First-principles data

Ca4RhPd3 (P4/mmm)
functional: r²SCAN
imaginary dielectric function ε2 (interband only) at 0.5 eV: 91
imaginary dielectric function ε2 (interband only) at 0.75 eV: 43
imaginary dielectric function ε2 (interband only) at 1 eV: 37
imaginary dielectric function ε2 (interband only) at 1.25 eV: 25
imaginary dielectric function ε2 (interband only) at 1.5 eV: 16
imaginary dielectric function ε2 (interband only) at 2 eV: 8.2

Ta₅Ru₆Zn (Cmmm)
functional: r²SCAN
imaginary dielectric function ε2 (interband only) at 0.5 eV: 52
imaginary dielectric function ε2 (interband only) at 0.75 eV: 37
imaginary dielectric function ε2 (interband only) at 1 eV: 29
imaginary dielectric function ε2 (interband only) at 1.25 eV: 23
imaginary dielectric function ε2 (interband only) at 1.5 eV: 22
imaginary dielectric function ε2 (interband only) at 2 eV: 22